Calculated properties

AgZn2GaSe4 (space group I-42m)
functional: DFT-r2SCAN
rms thermal displacement of Se atoms parallel to c at 298 K: 0.107 Å
rms displacement of Se perpendicular to c at 298 K: 0.104 Å

As4 Ba3 In2 (space group C2/m)
functional: r2SCAN+rVV10
rms displacement u_rms of As along [100] at T = 298 K: 0.116 Å
rms displacement of As along the b axis at 298 K: 0.114 Å

Ba3 N6 Si2 Sr2 (space group C2/c)
functional: DFT-r2SCAN
rms displacement u_rms of Si along [100] at T = 298 K: 0.072 Å
rms displacement of Si along the b axis at 298 K: 0.076 Å
rms thermal displacement of Si atoms parallel to c at 298 K: 0.069 Å
rms displacement u_rms of N along [100] at T = 298 K: 0.097 Å
rms displacement of N along the b axis at 298 K: 0.099 Å
rms thermal displacement of N atoms parallel to c at 298 K: 0.087 Å

Ca1 Cr1 O7 P2 (space group P-1)
functional: r2SCAN+U
rms displacement u_rms of P along [100] at T = 298 K: 0.072 Å
rms displacement of P along the b axis at 298 K: 0.065 Å
rms thermal displacement of P atoms parallel to c at 298 K: 0.090 Å
rms displacement u_rms of O along [100] at T = 298 K: 0.094 Å
rms displacement of O along the b axis at 298 K: 0.088 Å
rms thermal displacement of O atoms parallel to c at 298 K: 0.118 Å

trizinc diarsenate (Zn3(AsO4)2) (space group P2_1/c)
functional: DFT-r2SCAN
rms displacement u_rms of Zn along [100] at T = 298 K: 0.090 Å
rms displacement of Zn along the b axis at 298 K: 0.089 Å
rms thermal displacement of Zn atoms parallel to c at 298 K: 0.109 Å
rms displacement u_rms of As along [100] at T = 298 K: 0.068 Å
rms displacement of As along the b axis at 298 K: 0.075 Å
rms thermal displacement of As atoms parallel to c at 298 K: 0.078 Å

S4 Tm2 Zn1 (space group Pnma)
functional: DFT-r2SCAN
rms displacement u_rms of Tm along [100] at T = 298 K: 0.091 Å
rms displacement of Tm along the b axis at 298 K: 0.089 Å
rms thermal displacement of Tm atoms parallel to c at 298 K: 0.094 Å
rms displacement u_rms of Zn along [100] at T = 298 K: 0.120 Å
rms displacement of Zn along the b axis at 298 K: 0.119 Å
rms thermal displacement of Zn atoms parallel to c at 298 K: 0.086 Å

Ga2 Mg1 Te4 (space group P-42m)
functional: r2SCAN+rVV10
rms thermal displacement of Mg atoms parallel to c at 298 K: 0.124 Å
rms displacement of Mg perpendicular to c at 298 K: 0.134 Å
rms thermal displacement of Ga atoms parallel to c at 298 K: 0.133 Å
rms displacement of Ga perpendicular to c at 298 K: 0.119 Å
rms thermal displacement of Te atoms parallel to c at 298 K: 0.124 Å
rms displacement of Te perpendicular to c at 298 K: 0.122 Å

Ga2P3O9F3 (space group P63/m)
functional: DFT-r2SCAN
rms thermal displacement of F atoms parallel to c at 298 K: 0.154 Å
rms displacement of F perpendicular to c at 298 K: 0.112 Å

Ce1 La1 N2 (space group R-3m)
functional: DFT-r2SCAN
rms thermal displacement of La atoms parallel to c at 298 K: 0.071 Å
rms displacement of La perpendicular to c at 298 K: 0.070 Å
rms thermal displacement of Ce atoms parallel to c at 298 K: 0.068 Å
rms displacement of Ce perpendicular to c at 298 K: 0.067 Å
rms thermal displacement of N atoms parallel to c at 298 K: 0.094 Å
rms displacement of N perpendicular to c at 298 K: 0.096 Å

Bi3 S6 Sc1 (space group R-3)
functional: r2SCAN+rVV10
rms thermal displacement of Bi atoms parallel to c at 298 K: 0.112 Å
rms displacement of Bi perpendicular to c at 298 K: 0.125 Å
rms thermal displacement of Sc atoms parallel to c at 298 K: 0.109 Å
rms displacement of Sc perpendicular to c at 298 K: 0.109 Å
rms thermal displacement of S atoms parallel to c at 298 K: 0.125 Å
rms displacement of S perpendicular to c at 298 K: 0.118 Å

Ba3 N8 O6 P6 (space group P-3)
functional: DFT-r2SCAN
rms thermal displacement of N atoms parallel to c at 298 K: 0.083 Å
rms displacement of N perpendicular to c at 298 K: 0.073 Å

Cd1 Mg1 S1 Se1 (space group P3m1)
functional: r2SCAN+rVV10
rms thermal displacement of S atoms parallel to c at 298 K: 0.118 Å
rms displacement of S perpendicular to c at 298 K: 0.111 Å

Cs1 F6 Fe3 O6 Se2 (space group P-3m1)
functional: r2SCAN+U
rms thermal displacement of O atoms parallel to c at 298 K: 0.142 Å
rms displacement of O perpendicular to c at 298 K: 0.114 Å
rms thermal displacement of F atoms parallel to c at 298 K: 0.167 Å
rms displacement of F perpendicular to c at 298 K: 0.133 Å

ScSbO4 (space group P21/c)
functional: DFT-r2SCAN
rms displacement u_rms of O along [100] at T = 298 K: 0.073 Å
rms displacement of O along the b axis at 298 K: 0.078 Å
rms thermal displacement of O atoms parallel to c at 298 K: 0.074 Å

Ag2 S5 Sr2 Zr1 (space group C2/m)
functional: DFT-r2SCAN
rms displacement u_rms of Ag along [100] at T = 298 K: 0.176 Å
rms displacement of Ag along the b axis at 298 K: 0.207 Å
rms thermal displacement of Ag atoms parallel to c at 298 K: 0.157 Å
rms displacement u_rms of Sr along [100] at T = 298 K: 0.119 Å
rms displacement of Sr along the b axis at 298 K: 0.091 Å
rms thermal displacement of Sr atoms parallel to c at 298 K: 0.106 Å

Tl2MnSnTe4 (space group I-42m)
functional: r2SCAN+rVV10
rms thermal displacement of Te atoms parallel to c at 298 K: 0.135 Å
rms displacement of Te perpendicular to c at 298 K: 0.134 Å

La1 O4 Y1 (space group Cm)
functional: DFT-r2SCAN
rms displacement u_rms of O along [100] at T = 298 K: 0.082 Å
rms displacement of O along the b axis at 298 K: 0.085 Å
rms thermal displacement of O atoms parallel to c at 298 K: 0.082 Å

Ba1 I1 N1 Sr1 (space group R-3m)
functional: r2SCAN+rVV10
rms thermal displacement of I atoms parallel to c at 298 K: 0.107 Å
rms displacement of I perpendicular to c at 298 K: 0.114 Å

Bi3 Ni1 (space group Pnma)
functional: r2SCAN+rVV10
rms displacement u_rms of Ni along [100] at T = 298 K: 0.129 Å
rms displacement of Ni along the b axis at 298 K: 0.105 Å
rms thermal displacement of Ni atoms parallel to c at 298 K: 0.128 Å
rms displacement u_rms of Bi along [100] at T = 298 K: 0.144 Å
rms displacement of Bi along the b axis at 298 K: 0.143 Å
rms thermal displacement of Bi atoms parallel to c at 298 K: 0.141 Å

Ca2 Mg1 Pd2 (space group Immm)
functional: DFT-r2SCAN
rms displacement u_rms of Pd along [100] at T = 298 K: 0.100 Å
rms displacement of Pd along the b axis at 298 K: 0.108 Å
rms thermal displacement of Pd atoms parallel to c at 298 K: 0.116 Å

K2Sc2SnS6 (space group C2/m)
functional: r2SCAN+rVV10
rms displacement u_rms of K along [100] at T = 298 K: 0.144 Å
rms displacement of K along the b axis at 298 K: 0.145 Å
rms thermal displacement of K atoms parallel to c at 298 K: 0.116 Å
rms displacement u_rms of Sc along [100] at T = 298 K: 0.088 Å
rms displacement of Sc along the b axis at 298 K: 0.090 Å
rms thermal displacement of Sc atoms parallel to c at 298 K: 0.113 Å

Ca1 F7 P1 (space group P-1)
functional: DFT-r2SCAN
rms displacement u_rms of F along [100] at T = 298 K: 0.130 Å
rms displacement of F along the b axis at 298 K: 0.146 Å
rms thermal displacement of F atoms parallel to c at 298 K: 0.140 Å

manganese germanium nitride (MnGeN2) (space group Pna2_1)
functional: DFT-r2SCAN
rms displacement u_rms of N along [100] at T = 298 K: 0.071 Å
rms displacement of N along the b axis at 298 K: 0.069 Å
rms thermal displacement of N atoms parallel to c at 298 K: 0.070 Å

Cr1 In1 Mg1 O4 (space group P4_122)
functional: r2SCAN+U
rms thermal displacement of O atoms parallel to c at 298 K: 0.072 Å
rms displacement of O perpendicular to c at 298 K: 0.071 Å

lanthanum aluminium oxide (LaAlO3) (space group Cmcm)
functional: DFT-r2SCAN
rms displacement u_rms of La along [100] at T = 298 K: 0.071 Å
rms displacement of La along the b axis at 298 K: 0.070 Å
rms thermal displacement of La atoms parallel to c at 298 K: 0.069 Å
rms displacement u_rms of Al along [100] at T = 298 K: 0.072 Å
rms displacement of Al along the b axis at 298 K: 0.071 Å
rms thermal displacement of Al atoms parallel to c at 298 K: 0.062 Å

Ca2 O6 Rh1 Ti1 (space group P2_1/c)
functional: DFT-r2SCAN
rms displacement u_rms of Ti along [100] at T = 298 K: 0.065 Å
rms displacement of Ti along the b axis at 298 K: 0.064 Å
rms thermal displacement of Ti atoms parallel to c at 298 K: 0.063 Å
rms displacement u_rms of O along [100] at T = 298 K: 0.077 Å
rms displacement of O along the b axis at 298 K: 0.079 Å
rms thermal displacement of O atoms parallel to c at 298 K: 0.078 Å

Cu1 O6 Ru1 Te1 (space group C2/c)
functional: DFT-r2SCAN
rms displacement u_rms of Te along [100] at T = 298 K: 0.066 Å
rms displacement of Te along the b axis at 298 K: 0.069 Å
rms thermal displacement of Te atoms parallel to c at 298 K: 0.075 Å
rms displacement u_rms of O along [100] at T = 298 K: 0.083 Å
rms displacement of O along the b axis at 298 K: 0.084 Å
rms thermal displacement of O atoms parallel to c at 298 K: 0.086 Å

In1 O6 Sb1 Zn2 (space group R3)
functional: DFT-r2SCAN
rms thermal displacement of O atoms parallel to c at 298 K: 0.086 Å
rms displacement of O perpendicular to c at 298 K: 0.075 Å

monazite-type CaSO4 (space group P21/c)
functional: DFT-r2SCAN
rms displacement u_rms of Ca along [100] at T = 298 K: 0.094 Å
rms displacement of Ca along the b axis at 298 K: 0.090 Å
rms thermal displacement of Ca atoms parallel to c at 298 K: 0.093 Å
rms displacement u_rms of S along [100] at T = 298 K: 0.075 Å
rms displacement of S along the b axis at 298 K: 0.077 Å
rms thermal displacement of S atoms parallel to c at 298 K: 0.077 Å

Ba1 Cu8 P4 (space group I4/m)
functional: DFT-r2SCAN
rms thermal displacement of Ba atoms parallel to c at 298 K: 0.096 Å
rms displacement of Ba perpendicular to c at 298 K: 0.116 Å
rms thermal displacement of Cu atoms parallel to c at 298 K: 0.108 Å
rms displacement of Cu perpendicular to c at 298 K: 0.108 Å
rms thermal displacement of P atoms parallel to c at 298 K: 0.084 Å
rms displacement of P perpendicular to c at 298 K: 0.083 Å

Cs1 Li1 O4 Se1 (space group P31c)
functional: DFT-r2SCAN
rms thermal displacement of O atoms parallel to c at 298 K: 0.167 Å
rms displacement of O perpendicular to c at 298 K: 0.158 Å

Sr2Cu(BO3)2 (space group P21/c)
functional: DFT-r2SCAN
rms displacement u_rms of B along [100] at T = 298 K: 0.098 Å
rms displacement of B along the b axis at 298 K: 0.074 Å
rms thermal displacement of B atoms parallel to c at 298 K: 0.085 Å
rms displacement u_rms of O along [100] at T = 298 K: 0.112 Å
rms displacement of O along the b axis at 298 K: 0.086 Å
rms thermal displacement of O atoms parallel to c at 298 K: 0.105 Å